First-principles data

| formula | space group | theory | G0W0 hole density-of-states effective mass [mₑ] |
|---|---|---|---|
| ScInO₃ | R3̄ | G0W0 from r2SCAN, with spin-orbit coupling where it matters, at 300 K | 10.27 |